YIrPtGe2 in P4/nmm was studied in r2SCAN (remark: metallic, and in good metals electrons carry most of the heat), where its Pugh ratio (K/G) equals 3.10, its longitudinal sound velocity equals 4.47 km/s, its shear wave velocity equals 2.12 km/s, its Debye velocity equals 2.39 km/s, its Debye temperature T_D equals 271 K and its κ_ph,min equals 0.71 W/m·K.

Zr2N2Te in Immm was studied in r2SCAN, where its Pugh ratio (K/G) equals 2.28, its longitudinal sound velocity equals 5.69 km/s, its shear wave velocity equals 3.00 km/s, its Debye velocity equals 3.35 km/s, its Debye temperature T_D equals 369 K and its κ_ph,min equals 0.89 W/m·K.

La2Ru2Zn2C in C2/m was studied in r2SCAN (remark: metallic, and in good metals electrons carry most of the heat), where its Pugh ratio (K/G) equals 2.65, its longitudinal sound velocity equals 4.08 km/s, its shear wave velocity equals 2.04 km/s, its Debye velocity equals 2.29 km/s, its Debye temperature T_D equals 255 K and its κ_ph,min equals 0.63 W/m·K.

Within r2SCAN, SrNi2Cu in R3m (remark: metallic, and in good metals electrons carry most of the heat) is found to have a Pugh ratio (K/G) of 2.24, a longitudinal sound velocity of 4.46 km/s, a shear wave velocity of 2.36 km/s, a Debye velocity of 2.64 km/s, a Debye temperature T_D of 297 K and a κ_ph,min of 0.73 W/m·K.

Rh3Zn2 in P4/mmm was studied in r2SCAN (remark: metallic, and in good metals electrons carry most of the heat), where its Pugh ratio (K/G) equals 2.48, its longitudinal sound velocity equals 5.44 km/s, its shear wave velocity equals 2.79 km/s, its Debye velocity equals 3.12 km/s, its Debye temperature T_D equals 391 K and its κ_ph,min equals 1.1 W/m·K.

Cs2CuCl7 in I4/mmm was studied in r2SCAN+rVV10, where its Pugh ratio (K/G) equals 2.04, its longitudinal sound velocity equals 3.02 km/s, its shear wave velocity equals 1.64 km/s, its Debye velocity equals 1.83 km/s, its Debye temperature T_D equals 179 K and its κ_ph,min equals 0.38 W/m·K.

CaMgAl3 in I-4m2 was studied in r2SCAN (remark: metallic, and in good metals electrons carry most of the heat), where its Pugh ratio (K/G) equals 1.33, its longitudinal sound velocity equals 7.09 km/s, its shear wave velocity equals 4.34 km/s, its Debye velocity equals 4.79 km/s, its Debye temperature T_D equals 507 K and its κ_ph,min equals 1.1 W/m·K.

MgPd5Ag2 in I4/mmm was studied in r2SCAN (remark: metallic, and in good metals electrons carry most of the heat), where its Pugh ratio (K/G) equals 3.11, its longitudinal sound velocity equals 4.43 km/s, its shear wave velocity equals 2.10 km/s, its Debye velocity equals 2.37 km/s, its Debye temperature T_D equals 282 K and its κ_ph,min equals 0.77 W/m·K.

WTeO6 in R-3 was studied in r2SCAN, where its Pugh ratio (K/G) equals 0.74, its longitudinal sound velocity equals 5.70 km/s, its shear wave velocity equals 3.97 km/s, its Debye velocity equals 4.31 km/s, its Debye temperature T_D equals 558 K and its κ_ph,min equals 1.4 W/m·K.

Within r2SCAN, ScPdAuZn in F-43m (remark: metallic, and in good metals electrons carry most of the heat) is found to have a Pugh ratio (K/G) of 4.62, a longitudinal sound velocity of 4.00 km/s, a shear wave velocity of 1.64 km/s, a Debye velocity of 1.85 km/s, a Debye temperature T_D of 217 K and a κ_ph,min of 0.62 W/m·K.

Within r2SCAN, rubidium iodate (RbIO3) in R3m is found to have a Pugh ratio (K/G) of 1.59, a longitudinal sound velocity of 3.25 km/s, a shear wave velocity of 1.90 km/s, a Debye velocity of 2.11 km/s, a Debye temperature T_D of 236 K and a κ_ph,min of 0.56 W/m·K.

Mg2FeRh4Sn in P4/mmm was studied in r2SCAN (remark: metallic, and in good metals electrons carry most of the heat), where its Pugh ratio (K/G) equals 1.84, its longitudinal sound velocity equals 5.71 km/s, its shear wave velocity equals 3.21 km/s, its Debye velocity equals 3.57 km/s, its Debye temperature T_D equals 434 K and its κ_ph,min equals 1.1 W/m·K.